Simulation summary

When tetragonal TiBaO₃ (P4mm) is calculated with DFT-PBE, the volume of the unit cell (5 atoms) is 67.51 Å³ and the volume per atom is 13.50 Å³. We ran DFT (r2SCAN) on AmI₃ (P6₃/m) and found that its volume of the unit cell is 316.8 Å³ and its number of atoms in the cell is 8. When ZrTiSb (I4/mmm) is calculated with DFT (r2SCAN), the volume of the unit cell is 248.5 Å³ and the number of formula units Z is 4. When Bi₄In₂CuAu (P3m1) is calculated with DFT (r2SCAN), the volume of the unit cell (Z = 1) is 220.0 Å³. When Ta2S5 (Cmmm) is calculated with DFT (r2SCAN), the volume of the unit cell is 344.6 Å³ and the number of atoms in the cell is 14. When Zn₆TeS₄Se (Cm) is calculated with DFT (r2SCAN), the volume of the unit cell (Z = 2) is 514.1 Å³. We ran MACE-MPA-0 (machine-learned potential) on NbRu2Al (P4/mmm) and found that its volume of the unit cell is 59.78 Å³ and its number of atoms in the cell is 4. When Bi3SbS2Te4 (Pm) is calculated with rVV10, the volume of the unit cell (Z = 1) is 326.5 Å³ and the volume per atom is 32.65 Å³. When VNbGaCrO₈ (Cm) is calculated with SevenNet-0 (machine-learned potential), the volume of the unit cell (Z = 2) is 306.5 Å³. We ran r2SCAN+rVV10 on PdAgO₂ (P2/m) and found that its volume of the unit cell is 104.1 Å³ and its number of atoms in the cell is 8. We ran DFT-PBEsol on Re₄ZrHf (F4̄3m) and found that its volume of the unit cell is 407.2 Å³ and its number of formula units Z is 4. When Pd₂SrAs₂ (I4/mmm) is calculated with DFT (r2SCAN), the volume of the unit cell is 198.8 Å³ and the number of atoms in the cell is 10. We ran DFT (r2SCAN) on AlZn₆Sr₁₂ (Im3̄) and found that its volume of the unit cell (Z = 2) is 1403 Å³. When NiCaSi₂ (R3m) is calculated with WC, the volume of the unit cell (hexagonal axes, Z = 3) is 211.0 Å³. When Sr6Al2O (Fm-3m) is calculated with DFT-PBEsol, the volume of the unit cell (Z = 4) is 1145 Å³. When Co₂Fe (P4/mmm) is calculated with DFT (r2SCAN), the volume of the unit cell is 67.56 Å³ and the number of atoms in the cell is 6. We ran DFT-PBE on MnCdTe₂ (R3m) (remark: not the ground state) and found that its volume of the unit cell (hexagonal axes) is 405.0 Å³, its number of formula units Z is 3 and its volume per atom is 33.75 Å³. When Sr₂Fe₃SbP₆O₂₄ (R3) is calculated with r2SCAN+U+rVV10, the volume of the unit cell (hexagonal axes, Z = 3) is 1339 Å³. When OsCuO₄ (P2/c) is calculated with DFT (r2SCAN), the volume of the unit cell (12 atoms) is 125.6 Å³. We ran r2SCAN+rVV10 on C₁₂H₁₉Cl₃O₃Si₂ (P1̄) and found that its volume of the unit cell (Z = 2) is 811.2 Å³. When filled skutterudite Fe₄PrP₁₂ is calculated with r2SCANh, the volume of the unit cell is 469.5 Å³ and the number of atoms in the cell is 34. We ran DFT-PBEsol on ordered InP₀.₂₅Sb₀.₇₅ (P4̄m2) and found that its volume of the unit cell is 257.1 Å³ and its number of atoms in the cell is 8. When Si₆Ge₅C (P1) is calculated with PET-OMat-S (machine-learned potential), the volume of the unit cell (12 atoms) is 234.2 Å³ and the volume per atom is 19.52 Å³. We ran DFT (r2SCAN) on Gd2TaO5 (Pnma) and found that its volume of the unit cell is 452.2 Å³ and its number of atoms in the cell is 32. We ran DFT (r2SCAN) on LiBC (P6₃/mmc) and found that its volume of the unit cell is 45.54 Å³, its number of atoms in the cell is 6 and its volume per atom is 7.590 Å³. We ran r2SCAN+rVV10 on CdLi₄Ge₂Te₃Se₄ (C2) and found that its volume of the unit cell is 741.4 Å³ and its number of atoms in the cell is 28. We ran DFT (r2SCAN) on Sn₂Ba₆C (Fm3̄m) and found that its volume of the unit cell (36 atoms) is 1390 Å³. We ran r2SCAN+rVV10 on Th3Sb2F6 (P-62m) and found that its volume of the unit cell is 215.8 Å³ and its number of atoms in the cell is 11. We ran PBE+U on V₂CdP₂O₁₀ (Fdd2) and found that its volume of the unit cell is 1370 Å³ and its number of formula units Z is 8. We ran SevenNet-l3i5 (machine-learned potential) on Ni₃CoSi₄ (Pmc2₁) and found that its volume of the unit cell is 193.1 Å³, its number of atoms in the cell is 16 and its volume per atom is 12.07 Å³. When ReNaO₃ (P2₁/c) is calculated with DFT (r2SCAN), the volume of the unit cell is 218.8 Å³ and the number of atoms in the cell is 20. We ran DFT-PBEsol on orthorhombic Ni₂BaP₄ and found that its volume of the unit cell (14 atoms) is 240.4 Å³.